compound; space group; system; method; result
PtAs; P-3m1; -; r²SCAN; bulk modulus B 132 GPa
ordered Co3Si0.5Ge1.5; Cm, No. 8; -2.4% strain applied along the [001] axis; r²SCAN; "unit-cell edge length a 11.65 Å; unit cell dimension b 3.854 Å; lattice constant c 6.469 Å; crystal density 8.250 g cm⁻³; mean nearest-neighbor separation 2.275 Å; shortest Si nearest-neighbour distance 2.224 Å"
Ag2MnSnS4; I-42m, No. 121; substitutional Al impurity at the Sn site (Al_Sn), 1 out of 4; r²SCAN; "DOS near EF (about ±0.4 eV) 0.236 states/eV per atom; electron spin polarization in an energy window around EF 70.79 %; total spin moment ms of the cell 19 μ_B; largest single-site spin moment (m_max) 4.309 μ_B"
Sr3Fe2(SeO3)6; R-3c, No. 167; 300 K; r2SCAN+U; "lattice thermal conductivity along the a axis within a single 100 nm grain 1.7 W m-1 K-1; phonon thermal conductivity in the b direction inside one 100 nm grain 1.7 W m-1 K-1; c-axis lattice thermal conductivity of a single 100 nm grain 1.4 W m-1 K-1"